Q: What does r2SCAN give for half-Heusler TiPtSn?
A: The magnetic moment per formula unit is 0.00 μB.

Task: estimate the r2SCAN result for hafnium zinc silicide (HfZnSi2) [P4_2/mmc, No. 131].
Answer: magnetic moment per formula unit 0.00 μB

Q: What does r2SCAN+U give for Sr2CoTiO6 [Fm-3m]?
A: The magnetic moment per formula unit is 0.00 μB.

Q: What does r2SCAN+rVV10 give for Li2In5As3Te4 [Cmc2_1, No. 36]?
A: The magnetic moment per formula unit is 0.00 μB.